Computed values

With DFT (r2SCAN), we obtain for Zn3FeCr8Se16 (R3m) an electron mass (in the ab plane) of 1.0 m_e and an electron mass (along c) of 1.4 m_e.
With DFT (r2SCAN), we obtain for Ag3ScF6 (P6322) an electron mass (in the ab plane) of 0.59 m_e and an electron mass (along c) of 0.63 m_e.
Calculations on Sr3CaCl4F4 (P4mm) with DFT (r2SCAN) yield an electron mass (in the ab plane) of 0.48 m_e and an electron mass (along c) of 1.0 m_e.
With DFT (r2SCAN), we obtain for GdAlH6 (R-3m) an electron mass (in the ab plane) of 0.31 m_e and an electron mass (along c) of 1.5 m_e.
With r2SCAN+U, we obtain for La2MnRhO6 (C2/m) an electron mass (along c) of 0.73 m_e and an electron mass (along b) of 1.6 m_e.
With r2SCAN+rVV10, we obtain for C4H8BF4LiO (P21/c) an electron mass (at 7° from c) of 1.1 m_e, an electron mass (along b) of 1.5 m_e and an electron mass (at 7° from the normal to the bc plane) of 1.6 m_e.
With DFT (r2SCAN), we obtain for juangodoyite Na2Cu(CO3)2 (P21/c) an electron mass (at 3° from c) of 8.8 m_e and an electron mass (along b) of 13 m_e.
Calculations on AcPO4 (P21/c) with DFT (r2SCAN) yield an electron mass (at 15° from a) of 0.39 m_e, an electron mass (along b) of 0.43 m_e and an electron mass (at 15° from the normal to the ab plane) of 0.44 m_e.
Calculations on FrRbSnO3 (C2/c) with DFT (r2SCAN) yield an electron mass (at 3° from c) of 0.32 m_e, an electron mass (along b) of 0.37 m_e and an electron mass (at 3° from the normal to the bc plane) of 0.42 m_e.
With DFT (r2SCAN), we obtain for Ba3LaRuIrO9 (P63mc) an electron mass (in the ab plane) of 3.4 m_e and an electron mass (along c) of 41 m_e.
With r2SCAN+rVV10, we obtain for SrPu2S4 (Cmcm) an electron mass (along a) of 0.60 m_e, an electron mass (along b) of 2.1 m_e and an electron mass (along c) of 6.8 m_e.
With r2SCAN+rVV10, we obtain for K3PaTe4 (Cmmm) an electron mass (along c) of 3.1 m_e.
Calculations on AgPF6 (R-3) with DFT (r2SCAN) yield an electron mass (in the ab plane) of 0.66 m_e and an electron mass (along c) of 0.63 m_e.
Calculations on Sr2Cu3O5 (Cmmm) with DFT (r2SCAN) yield an electron mass (along a) of 1.3 m_e, an electron mass (along b) of 7.9 m_e and an electron mass (along c) of 22 m_e.
Calculations on brownmillerite Ca2Al2O5 with DFT (r2SCAN) yield an electron mass (along c) of 0.48 m_e, an electron mass (along b) of 0.51 m_e and an electron mass (along a) of 0.52 m_e.
With r2SCAN+rVV10, we obtain for C14H12Br2O2 (P-1) an electron mass (at 11° from a) of 11 m_e, an electron mass (at 15° from the normal to the ac plane) of 18 m_e and an electron mass (at 20° from [1−1−1]) of 32 m_e.